Computed values

Compound & Symmetry & System & Theory & Remark & Result \\
\hline
Rb2TeSe4 & C2/m & for T = 300 K & r2SCAN+rVV10 & - & lattice thermal conductivity along the a axis 1.0 W m-1 K-1; lattice contribution to the b-axis thermal conductivity 0.86 W m-1 K-1; lattice thermal conductivity along [001] 1.3 W m-1 K-1 \\
scheelite-type NaReO4 & - & for T = 300 K & DFT-r2SCAN & - & lattice thermal conductivity κL 0.90 W m-1 K-1; lattice thermal conductivity at a grain size of 100 nm 0.84 W m-1 K-1; thermal diffusivity α (lattice only) 0.40 mm²/s; isochoric heat capacity Cv 2.27 MJ/(m³ K) \\
Sr2FeCrAsO3 & P4/nmm & at 600 K & DFT-r2SCAN & - & lattice thermal conductivity κL 2.9 W m-1 K-1; kL (no isotope scattering) 2.9 W m-1 K-1; lattice thermal conductivity at a grain size of 100 nm 2.2 W m-1 K-1; thermal diffusivity α (lattice only) 1.1 mm²/s; isochoric heat capacity Cv 2.60 MJ/(m³ K); anharmonic phonon line width in % of frequency (heat-capacity-weighted average) 4.0 \\
Ba6TeSe3S2 & C2/m & for T = 300 K & r2SCAN+rVV10 & - & lattice thermal conductivity κL 3.2 W m-1 K-1; kL (no isotope scattering) 3.2 W m-1 K-1; lattice thermal conductivity at a grain size of 100 nm 2.1 W m-1 K-1; thermal diffusivity α (lattice only) 2.8 mm²/s; isochoric heat capacity Cv 1.12 MJ/(m³ K); anharmonic phonon line width in % of frequency (heat-capacity-weighted average) 2.0 \\
half-Heusler NbFeSb & - & for T = 600 K & DFT-r2SCAN & - & lattice thermal conductivity κL 15 W m-1 K-1; kL (no isotope scattering) 15 W m-1 K-1; lattice thermal conductivity at a grain size of 100 nm 11 W m-1 K-1; thermal diffusivity α (lattice only) 6.2 mm²/s; isochoric heat capacity Cv 2.34 MJ/(m³ K); anharmonic phonon line width in % of frequency (heat-capacity-weighted average) 1.0 \\
ZnNi4O5 & Immm & for T = 300 K & r2SCAN+U & - & lattice thermal conductivity along the a axis 25 W m-1 K-1; lattice contribution to the b-axis thermal conductivity 24 W m-1 K-1; lattice thermal conductivity along [001] 21 W m-1 K-1 \\
Ca2GeO4 & Fddd & for T = 600 K & DFT-r2SCAN & - & lattice thermal conductivity κL 3.8 W m-1 K-1; kL (no isotope scattering) 3.8 W m-1 K-1; lattice thermal conductivity at a grain size of 100 nm 3.1 W m-1 K-1; thermal diffusivity α (lattice only) 1.4 mm²/s; isochoric heat capacity Cv 2.76 MJ/(m³ K); anharmonic phonon line width in % of frequency (heat-capacity-weighted average) 4.6 \\
Pr3WO6(BO3) & P63 & for T = 300 K & DFT-r2SCAN & - & lattice thermal conductivity κL 2.5 W m-1 K-1; kL (no isotope scattering) 2.5 W m-1 K-1; lattice thermal conductivity at a grain size of 100 nm 1.8 W m-1 K-1; thermal diffusivity α (lattice only) 1.1 mm²/s; isochoric heat capacity Cv 2.29 MJ/(m³ K); anharmonic phonon line width in % of frequency (heat-capacity-weighted average) 2.5 \\
gasparite-(La) (LaAsO4) & - & for T = 300 K & DFT-r2SCAN & - & lattice thermal conductivity along the a axis 3.0 W m-1 K-1; lattice contribution to the b-axis thermal conductivity 2.5 W m-1 K-1; lattice thermal conductivity along [001] 2.8 W m-1 K-1 \\
LiNd2HO3 & Immm & for T = 300 K & DFT-r2SCAN & - & lattice thermal conductivity along the a axis 5.6 W m-1 K-1; lattice contribution to the b-axis thermal conductivity 5.3 W m-1 K-1; lattice thermal conductivity along [001] 5.3 W m-1 K-1 \\
Li2CdSiO4 & Pmn21 & for T = 600 K & DFT-r2SCAN & - & lattice thermal conductivity κL 3.2 W m-1 K-1; kL (no isotope scattering) 3.2 W m-1 K-1; lattice thermal conductivity at a grain size of 100 nm 2.5 W m-1 K-1; thermal diffusivity α (lattice only) 0.93 mm²/s; isochoric heat capacity Cv 3.40 MJ/(m³ K); anharmonic phonon line width in % of frequency (heat-capacity-weighted average) 4.4 \\
Bi2Ge3Se6 & R3m & for T = 300 K & r2SCAN+rVV10 & metallic, and in good metals electrons carry most of the heat; the lattice part leaves out scattering by electrons, so may be too high & lattice thermal conductivity along the a axis 2.2 W m-1 K-1; lattice contribution to the b-axis thermal conductivity 2.2 W m-1 K-1 \\